First-principles data

At the DFT-r2SCAN level, Sr<sub>2</sub>LaBiO<sub>6</sub> (space group R-3) shows an absolute value of the nuclear quadrupole coupling constant of lanthanum of 56.8 MHz, a highest nuclear quadrupole resonance frequency of lanthanum of 12.2 MHz, a zz component of the Bi electric-field-gradient tensor in its principal axis system of -3.71 ×10²¹ V/m², a Bi quadrupolar asymmetry parameter η<sub>Q</sub> of 0.00, an absolute value of the nuclear quadrupole coupling constant of bismuth of 37.9 MHz and a highest nuclear quadrupole resonance frequency of bismuth of 6.31 MHz.